## YAg2Zn2 in C2/m
r2SCAN results
400–700 nm absorption cross section per volume of a sphere in water in the small-particle limit: 17 μm²/μm³
700–1350 nm absorption cross section per volume of a sphere in water in the small-particle limit: 6.0 μm²/μm³

## Ba2IrNbO6 in Fm-3m
r2SCAN results
mean polar LO phonon energy: 64 meV

## Ba3Tb2O5Cl2 in I4/mmm
r2SCAN results
shear modulus: 33.2 GPa
Young's modulus (Y): 86.5 GPa
Poisson's ratio: 0.30
theoretical density: 5.93 g/cm3
bulk modulus B: 70.6 GPa
AU: 0.70

## CaScInGa in P4mm
r2SCAN results
ε1 at 633 nm: 0.29
imaginary permittivity ε″ at 633 nm: 24